DFT results

compound & space group & case & functional & remark & result \\
\hline
monoclinic Na$_{2}$Ag$_{3}$Cl$_{8}$ & C2/m, monoclinic & - & r2SCAN+rVV10 & - & energy above hull 39 meV/atom; cohesive energy 2.73 eV/atom; states at Fermi level 0.47 per eV per atom; unenhanced Sommerfeld coefficient 14.3 mJ/(mol K²); density 3.37 g/cm³ \\
monoclinic C$_{16}$H$_{24}$Br$_{4}$CuN$_{2}$ & C2, monoclinic & at the lattice parameters of C$_{16}$H$_{24}$Cl$_{4}$CuN$_{2}$ & PBEsol+DMFT & doubtful: the run may have ended in a false, metastable or unconverged electronic or spin state & electronic heat capacity coefficient γ 36.19 mJ/(mol K²) \\
tetragonal Sc$_{2}$Mg$_{2}$Au$_{3}$Zn & P-4m2, tetragonal & - & r2SCAN & - & energy above hull 2 meV/atom; cohesive energy 3.57 eV/atom; states at Fermi level 0.49 per eV per atom; unenhanced Sommerfeld coefficient 9.28 mJ/(mol K²); density 9.09 g/cm³; formation energy with spin-orbit coupling -0.693 eV/atom \\
hexagonal La$_{3}$AgGeTe$_{7}$ & P6$_{3}$, hexagonal & - & r2SCAN+rVV10 & - & isochoric heat capacity (50 K) 158 J/(mol K); isochoric heat capacity (100 K) 244 J/(mol K); isochoric heat capacity (200 K) 283 J/(mol K); isochoric heat capacity (298 K) 292 J/(mol K); isochoric heat capacity (600 K) 298 J/(mol K); isochoric heat capacity (1000 K) 299 J/(mol K) \\
Sr2Au3Zn4Sn & P-4m2 & - & r2SCAN & - & energy above hull 34 meV/atom; cohesive energy 2.82 eV/atom; states at Fermi level 0.44 per eV per atom; unenhanced Sommerfeld coefficient 10.3 mJ/(mol K²); density 8.79 g/cm³; formation energy with spin-orbit coupling -0.524 eV/atom \\
tetragonal Ta$_{4}$NbRh$_{5}$ & P4/mmm, tetragonal & - & r2SCAN & - & energy above hull 27 meV/atom; cohesive energy 7.04 eV/atom; states at Fermi level 0.71 per eV per atom; unenhanced Sommerfeld coefficient 16.8 mJ/(mol K²); density 14.15 g/cm³; formation energy with spin-orbit coupling -0.494 eV/atom \\
Ag$_{9}$In$_{4}$ with 11 of 36 Ag atoms replaced by Au and 3 of 16 In atoms by Zn & - & - & r2SCAN & - & volume change on forming from the elements -4.72 %; heat of formation -0.124 eV/atom; energy above competing phases 0.020 eV/atom \\
CaNiH4 & Cmcm & - & r2SCAN & - & energy above hull 0.0 meV/atom; cohesive energy 3.12 eV/atom; states at Fermi level 0.05 per eV per atom; unenhanced Sommerfeld coefficient 0.66 mJ/(mol K²); density 3.33 g/cm³ \\
TiW & Cmmm & - & PBEsol & - & lowest optical phonon at the zone centre (negative if imaginary) 153.4 cm⁻¹; mean linear thermal expansion coefficient at 300 K 6.678 10⁻⁶/K; mean Grüneisen parameter at 300 K 1.625; heat capacity at constant pressure at 300 K 49.14 J/(mol K); entropy at 298.15 K 65.90 J/(mol K) \\
Nb2ReS8Zr & P3m1 & - & PBEsol+DMFT & - & electronic heat capacity coefficient γ 19.88 mJ/(mol K²) \\
monoclinic PdAuBi$_{4}$ & P2$_{1}$/c, monoclinic & - & r2SCAN+rVV10 & - & energy above hull 18 meV/atom; cohesive energy 3.18 eV/atom; states at Fermi level 0.52 per eV per atom; unenhanced Sommerfeld coefficient 7.32 mJ/(mol K²); density 11.86 g/cm³; formation energy with spin-orbit coupling -0.078 eV/atom \\
monoclinic La$_{8}$Ru$_{2}$In & C2/m, monoclinic & - & r2SCAN & - & energy above hull 103 meV/atom; cohesive energy 4.47 eV/atom; states at Fermi level 0.97 per eV per atom; unenhanced Sommerfeld coefficient 25.2 mJ/(mol K²); density 6.79 g/cm³ \\